Calculated properties

compound	space group	system	method	remark	result
SrYCuTe3	Pnma	-	r2SCAN+rVV10	-	shortest Cu–Te distance 2.61 Å; shortest Y–Te distance 3.04 Å; shortest Sr–Te distance 3.35 Å
Hf2NbSn	P4/mmm	-	HSE06	-	frequency of the lowest Γ-point optical mode (negative values denote imaginary frequencies) 100.7 1/cm
CH₁₀Cl₃MnNO₂	P2₁/c	-	r2SCAN+U+rVV10	-	elastic constant C11 26.2 GPa; elastic constant C12 13.1 GPa; elastic constant C13 13.8 GPa; elastic constant C22 52.3 GPa; elastic constant C23 15.4 GPa; elastic constant C33 31.2 GPa
CsTlPdBr₄	Pmmm	-	r2SCAN+rVV10	-	energy above hull (E_hull) 36 meV atom⁻¹; atomisation energy per atom 2.96 eV per atom; ρ 4.89 g/cm3; ΔHf (incl. SOC) -1.006 eV per atom
Fe₂CrWN₄	Cmcm	-	HSE06	-	theoretical band gap 0.00 eV
Cs3Tb3PuS8	R-3m	-	r2SCAN+rVV10	-	size of the spin moment μS per plutonium atom with spin-orbit interaction, neglecting 4f moments 3.85 μ_B; total spin magnetization (SOC included, 4f moments excluded) 3.85 μB per formula unit
Mn₂OCl₂	Fddd	-	r2SCAN+U shifted to the HSE06 gap	-	RI (long-wavelength limit) 1.92; optical permittivity ε_opt 3.69; refractive index at a wavelength of 589 nm 1.97; long-wavelength refractive-index anisotropy 0.020; Δn(589 nm) 0.019; Abbe number Vd 29
Ca₃Au₄Zn₄	Immm	-	r2SCAN	-	electric field gradient Vzz at Zn -2.99 ×10²¹ V/m²; EFG asymmetry parameter η at the Zn site 0.52; Zn quadrupolar coupling constant CQ (absolute value) 8.81 MHz; maximum zinc nuclear quadrupole resonance (NQR) frequency 2.52 MHz
KF·2H₂O	Pmc2₁	H-site vacancy, site 2b, x/a = 0.5, y/b = 0.27, z/c = 0.71	r2SCAN+rVV10 with HSE06 band edges	-	(-/0) level relative to the valence band maximum 3.38 eV; (-/0) level's depth below the conduction band minimum 3.89 eV
TiGeO₄	P4̄2₁m	superlattice, 2/2 stacking	r2SCAN	doubtful: two programs disagree under PBEsol	refractive index at a wavelength of 589 nm 2.506; extinction coefficient at 193 nm 0.829
MgZnAlO₂(BO₃)	Pbam	-	r2SCAN	-	shear modulus G 89 GPa; Young modulus 230 GPa
Ba₂PtIrN₂	Pmmm	-	PBEsol+SOC	-	phonon energy at 50% accumulation of the 77 K electrical resistivity 11 meV
Y₂Zn₁₇	R3̄m	-	r2SCAN	-	elastic constant C11 180 GPa; elastic constant C12 59.4 GPa; elastic constant C13 47.0 GPa; elastic constant C33 192 GPa; elastic constant C44 61.0 GPa; elastic constant C14 -2.5 GPa
AgAuS₂	P1̄	Ag-site Cu, 1/9 substitution	PBEsol+D3	doubtful: it includes the strain energy of another functional's geometry	substitution energy E_sub 0.04 eV
SrGe₂F₆	C2/m	-	r2SCAN+rVV10 and r2SCAN	-	Frohlich constant for electrons 4.27; electron polaron stabilization energy 188 meV; m*_pol (electron) 2.6 m0; Frohlich coupling strength for holes 11.6; mean longitudinal optical phonon energy 41 meV
CaMgO4	P21/c	-	r2SCAN	-	mean atomic volume 11.1 A^3/atom
ferrous aluminate (FeAl₂O₄)	I4₁/amd	temp. 600 K	r2SCAN+U	-	lattice contribution to the thermal conductivity along a within one grain of size 100 nm 5.6 W/(m·K); lattice thermal conductivity along the b axis within a single 100 nm grain 5.6 W/(m·K); lattice thermal conductivity κL of an individual 100 nm crystallite along the c axis 4.7 W/(m·K)
KSn₂(PO₄)₃	R3̄	electron carriers	r2SCAN+SOC	-	maximum PF/τ at 300 K 3.0 ×10¹⁰ W/(m K² s); maximum PF/τ at 600 K 8.3 ×10¹⁰ W/(m K² s); maximum PF/τ at 900 K 15 ×10¹⁰ W/(m K² s)
ordered LaRh₂Ge₁.₅Si₀.₅	P4̄m2	-	r2SCAN	-	plasma energy ħω_p 4.04 eV; root-mean-square Fermi velocity 4.34 ×10⁵ m/s; ρ·λ 13.9 ×10⁻¹⁶ Ω m²; min. plasma freq. 2.32 eV; largest principal plasma frequency 4.67 eV; resistivity × MFP along the best axis 10.6 ×10⁻¹⁶ Ω m²
CaIr₂	P6₃/mmc	-	r2SCAN	-	magnetic moment per atom 0.00 μB per atom
ordered Mg₀.₅Cd₀.₅Te	I4̄2d	-	r2SCAN+rVV10 and r2SCAN	-	Frohlich constant for electrons 0.481; electron polaron stabilization energy 12 meV; m*_pol (electron) 0.17 m0; Frohlich coupling strength for holes 1.06; Eb (hole polaron) 27 meV; polaronic hole mass 0.94 m0
Ba₂Mg₁₆In	R3m	-	r2SCAN	-	plasma energy ħω_p 2.87 eV; root-mean-square Fermi velocity 4.43 ×10⁵ m/s; ρ·λ 28.8 ×10⁻¹⁶ Ω m²; min. plasma freq. 2.81 eV; largest principal plasma frequency 2.99 eV; resistivity × MFP along the best axis 26.7 ×10⁻¹⁶ Ω m²
C₆H₆CdN₁₀O₂S(1 0 1)	P1̄	terminated by 2 O (out of C₂H₂O₂N) over S (out of NS), N (out of NS), N, HN₂, C₂H₂N (out of C₂H₂O₂N) and CHN, from the bulk band edges	HSE06	-	surface ionisation energy 7.26 eV
TaRe₂C₂(011̄2)	R3̄m	-	r2SCAN	-	E_surf 3.16 J m-2
CsCrV₂O₇	P2/c	-	r2SCAN+U	-	elastic constant C11 64.6 GPa; elastic constant C12 47.9 GPa; elastic constant C13 35.3 GPa; elastic constant C22 179 GPa; elastic constant C23 46.4 GPa; elastic constant C33 217 GPa
C₁₅H₁₈ClIN₂O₂Pt	P1̄	-	r2SCAN+rVV10	-	electric field gradient Vzz at I 51.1 ×10²¹ V/m²; EFG asymmetry parameter η at the I site 0.08; I quadrupolar coupling constant CQ (absolute value) 850 MHz; maximum iodine nuclear quadrupole resonance (NQR) frequency 255 MHz; electric field gradient Vzz at Cl 24.3 ×10²¹ V/m²; EFG asymmetry parameter η at the Cl site 0.08
SrMgAu₂Ga₂(101̄0)	P3̄m1	terminated by a half layer of SrMg over AuGa	r2SCAN	-	mean of the two principal surface stresses (tension positive) 0.7 N/m
Ca₂CuSi	P2₁/m	-	r2SCAN	-	orbital-resolved DOS at EF for Ca 3d (eV⁻¹ per Ca atom) 0.35; orbital-resolved DOS at EF for Cu 3d (eV⁻¹ per Cu atom) 0.061; orbital-resolved DOS at EF for Si 3p (eV⁻¹ per Si atom) 0.45
BaNbSbO6	P-31c	at 600 K	r2SCAN	-	lattice contribution to the thermal conductivity along a within one grain of size 100 nm 2.2 W/(m·K); lattice thermal conductivity along the b axis within a single 100 nm grain 2.2 W/(m·K); lattice thermal conductivity κL of an individual 100 nm crystallite along the c axis 1.1 W/(m·K)
germanium disulphide (GeS₂)	I4̄2d	Ge-site Nb, 1/10 substitution	HSE06	-	theoretical ε(lowest unoccupied) − ε(highest occupied) 1.671 eV; total magnetic moment per cell 1 μ_B; maximum spin magnetic moment on a single atom 0.580 μ_B
dicopper oxide (Cu₂O)	Pn3̄m	O-site Cl next to Cu-site Zn	HSE06	the host may rearrange around Cl_O–Zn_Cu(-1); the host may rearrange around Cl_O(-1)	association energy ((Cl_O-Zn_Cu)⁻ from Cl_O⁻ + Zn_Cu⁰, energy released on pairing) 0.88 eV
ZrFe₄Si₂	Pnnm	-	r2SCAN+SOC	-	magnetocrystalline anisotropy K 0.59 MJ/m³; magneto-crystalline anisotropy energy E_MCA 0.086 meV per magnetic atom; magnetic anisotropy field HK 1.3 T; magnetic hardness parameter 0.75; upper bound on (BH)_max 263 kJ/m³; spin magnetization 1.15 T